With N12-SX, we obtain for 2H delafossite copper aluminum dioxide (101̄0) (thickness t = 7.4 Å) a surface IP of 5.1 eV.
With r2SCAN meta-GGA, we obtain for monoclinic Ga₂Pd₄Sr₃ (#12) a mean Bader charge on strontium atoms of 1.34 e, a mean Bader charge on palladium atoms of -0.99 e and a mean Bader charge on gallium atoms of -0.03 e.